Calculated properties

rhombohedral Ti2Ta5 (R-3m, no. 166) by MACE-MPA-0 (machine-learned potential) => unit cell volume (hexagonal axes, 21 atoms) 375.0 Å³
tetragonal Ni2Cu2Al (I4/mmm, no. 139) by HSE06 (remark: doubtful: it relaxed to a cell whose proportions differ from the given one's by over 8%) => unit cell volume (Z = 2) 115.6 Å³
rhombohedral CaCd2ZnTe4 (R3m, no. 160) by PBEsol => unit cell volume (hexagonal axes, 24 atoms) 827.5 Å³
hexagonal Ni6InTe (P-6m2, no. 187) by r2SCAN+rVV10 => unit cell volume 99.76 Å³, number of formula units Z 1, volume per atom 12.47 Å³
orthorhombic Ca2Au (Cmce, no. 64) by PET-OMat-S (machine-learned potential) => unit cell volume (Z = 4) 414.0 Å³
tetragonal Ti2Co (I4/mcm, no. 140) by r2SCAN => unit cell volume (12 atoms) 176.6 Å³
monoclinic PtCoSi (Pm, no. 6) by RPBE (remark: doubtful) => unit cell volume 120.7 Å³, number of formula units Z 3
tetragonal CoPd5Si3 (I-4m2, no. 119) by r2SCAN => unit cell volume (Z = 2) 264.1 Å³
ZrTa2C3 (C2/c) by PET-MAD-S 1.6 (machine-learned potential) => unit cell volume 281.3 Å³, number of atoms in the cell 24
rhombohedral SnSb3Te (R-3m, no. 166) by r2SCAN+rVV10 => unit cell volume (hexagonal axes, Z = 6) 949.2 Å³
zinc-blende AlSb by revTPSS => unit cell volume 236.1 Å³, number of formula units Z 4, volume per atom 29.51 Å³
tetragonal FePd2Te (I4/mmm, no. 139) by r2SCAN => unit cell volume (Z = 2) 132.2 Å³